First-principles data

crystal, space group, theory, result
Hg5Cl4, C2/m, r2SCAN, volume of the unit cell 512.3 Å³; number of atoms in the cell 18; volume per atom 28.46 Å³
FeOsO4, P-42_1m, r2SCAN, volume of the conventional unit cell 126.4 Å³; number of atoms in the cell 12
TiFeB2, Amm2, PBEsol, unit cell volume 72.24 Å³; number of formula units Z 2; volume per atom 9.030 Å³
AuVO3, Cm, PBEsol, volume of the unit cell 157.9 Å³; number of atoms in the cell 10; volume per atom 15.79 Å³